First-principles data

ReLaC2 (Cmcm) / r²SCAN / volume of the unit cell (Z = 4) 252.8 Å³
NiPdSi2 (Pmn2_1) / GGA-PBE / volume of the unit cell (Z = 2) 109.7 Å³ / volume per atom 13.71 Å³
Ru3Al2NiPt4 (Amm2) / MACE-MPA-0 (machine-learned potential) / cell volume (Z = 2) 283.9 Å³ / volume per atom 14.20 Å³
InScLa2 (P4/mmm) / r²SCAN / unit-cell volume (Z = 1) 117.9 Å³ / volume per atom 29.48 Å³
Al2YLaO6 (P-3m1) / GGA-PBE / unit cell volume (Z = 1) 128.8 Å³
Sn2Se3 (R-3) / r²SCAN / unit-cell volume (hexagonal axes, Z = 6) 857.1 Å³
Ag2BeSiS4 (I-42m) / BEEF-vdW / unit cell volume 316.2 Å³ / number of atoms in the cell 16 / volume per atom 19.76 Å³
AlNb2Ti (P4_2/mmc) / PET-OMat-S (machine-learned potential) / conventional cell volume (8 atoms) 139.4 Å³ / volume per atom 17.43 Å³
Sc3GeS2 (Immm) / PET-OMat-S (machine-learned potential) / unit cell volume (12 atoms) 227.0 Å³ / volume per atom 18.92 Å³
Pb5S2Se2Te (R3m) / HSE / unit cell volume (hexagonal axes) 875.2 Å³ / number of formula units Z 3 / volume per atom 29.17 Å³
Al3InP3As (P3m1) / GGA-PBEsol / cell volume V (8 atoms) 177.6 Å³ / volume per atom 22.21 Å³
In2PN (P-4m2) / GGA-PBE / unit cell volume 83.35 Å³ / number of atoms in the cell 4
Rb2AgInF6 (Fm-3m) / PET-OMat-S (machine-learned potential) / conventional cell volume (40 atoms) 750.2 Å³
MoSi5C6 (P3m1) / GFN1-xTB (tight binding) / cell volume 141.0 Å³ / number of atoms in the cell 12
MgGeSb2 (R-3m) / r²SCAN / unit cell volume (hexagonal axes) 299.2 Å³ / number of atoms in the cell 12 / volume per atom 24.93 Å³
ScCa3Ge4 (Pmm2) / r²SCAN / volume of the unit cell (Z = 1) 184.3 Å³
Sc5S6 (C2/m) / GGA-PBEsol / volume of the unit cell (22 atoms) 402.6 Å³
Al5Nb3 (P4/mmm) / r²SCAN / cell volume V (8 atoms) 130.1 Å³
Ti2ZrHfO8 (P422) / r²SCAN / volume of the conventional unit cell 125.3 Å³ / number of atoms in the cell 12
PbK2P3 (R-3m) / PET-OMat-S (machine-learned potential) / unit cell volume (hexagonal axes) 440.6 Å³ / number of atoms in the cell 18
monoclinic CrSrO4 / PET-MAD-S 1.6 (machine-learned potential) / cell volume (Z = 4) 342.9 Å³
Cu3SbSe3 (Pnma) / r2SCANh / cell volume V (Z = 4) 582.7 Å³ / volume per atom 20.81 Å³
monoclinic NbTe2 (C2/m) / PET-OMat-S (machine-learned potential) / unit cell volume (18 atoms) 489.7 Å³
InHf2B2 (Cmmm) / r²SCAN / unit cell volume 148.2 Å³ / number of atoms in the cell 10